Simulation summary

Nb2WMo in Fm-3m by optB88-vdW → cell volume (16 atoms) 272.0 Å³
Ni7Pb in P-6m2 by SevenNet-0 (machine-learned potential) → volume of the conventional unit cell (8 atoms) 98.45 Å³, volume per atom 12.31 Å³